Simulation summary

At the PBEsol level, PtAu (P$\bar{6}$m2) shows a unit-cell volume (Z = 1) of 31.89 Å³. According to PET-OMat-S (machine-learned potential), TiAg$_{2}$ (I4/mmm) has a unit-cell volume of 103.3 Å³, a number of atoms in the cell of 6 and a volume per atom of 17.22 Å³.